We ran AM05 on Cu₂FeAl [Fm3̄m] (remark: not the ground state) and found that its near-Fermi-level density of states (DOS, window half-width ≈ 0.2 eV) is 1.146 states/eV per atom, its Fermi velocity averaged over the Fermi surface is 2.430 10⁵ m/s, its spin polarization near the Fermi level is -72.88 % and its maximum spin magnetic moment on a single atom is 2.500 μ_B. When ScLaAl₂Si₂ [P3̄m1] is calculated with HSE06, the near-Fermi-level density of states (DOS, window half-width ≈ 0.2 eV) is 0.215 states/eV per atom, the shear modulus (VRH average) is 59.78 GPa, the E_Hill is 145.7 GPa, the C11 is 195.3 GPa, the C12 is 71.66 GPa and the C13 is 45.96 GPa. When MnAl [P4/mmm] (at 10 GPa) is calculated with HSE06, the near-Fermi-level density of states (DOS, window half-width ≈ 0.2 eV) is 0.301 states/eV per atom, the spin polarization near the Fermi level is -42.09 % and the maximum spin magnetic moment on a single atom is 3.673 μ_B. Measurements on MnAl (τ, P4/mmm) at ambient pressure find an ordered moment of 1.94 μB (for Mn). We ran MVS on PtBiTe [Pmn2₁] (+2.4% uniaxial strain along [001], other dimensions held) and found that its near-Fermi-level density of states (DOS, window half-width ≈ 0.2 eV) is 0.540 states/eV per atom. We ran r²SCAN on the (110) surface plane of InSn₃Se₄ [P4/mmm] (5.9 Å film) and found that its near-Fermi-level density of states (DOS, window half-width ≈ 0.2 eV) is 0.156 states/eV per atom. When SrNi2Cu3 [P6/mmm] is calculated with HSE06 (remark: doubtful), the near-Fermi-level density of states (DOS, window half-width ≈ 0.2 eV) is 0.280 states/eV per atom. We ran optB86b-vdW on V₇Cu [I4/mmm] and found that its near-Fermi-level density of states (DOS, window half-width ≈ 0.2 eV) is 1.244 states/eV per atom. We ran HSEsol on NbW [Pm3̄m] and found that its near-Fermi-level density of states (DOS, window half-width ≈ 0.2 eV) is 0.605 states/eV per atom and its Fermi velocity averaged over the Fermi surface is 8.067 10⁵ m/s. We ran rSCAN on Ta₄VPd [Amm2] and found that its near-Fermi-level density of states (DOS, window half-width ≈ 0.2 eV) is 0.840 states/eV per atom. When A15 Nb₃Sb is calculated with LDA (VWN), the near-Fermi-level density of states (DOS, window half-width ≈ 0.2 eV) is 0.595 states/eV per atom. When TaCo₃Zn₂ [P4/mmm] is calculated with PBEsol, the near-Fermi-level density of states (DOS, window half-width ≈ 0.2 eV) is 0.587 states/eV per atom, the spin polarization near the Fermi level is 0.21 %, the shear modulus (VRH average) is 78.75 GPa, the E_Hill is 209.0 GPa, the C11 is 268.4 GPa and the C12 is 203.8 GPa. We ran GFN1-xTB (tight binding) on Si₂CGe [P6₃mc] (-1.5% biaxial strain in the (0001) plane) and found that its near-Fermi-level density of states (DOS, window half-width ≈ 0.2 eV) is 0.078 states/eV per atom, its strain energy Es is 5.552 meV/atom and its average in-plane normal stress (+ tensile, − compressive) is -3.513 GPa.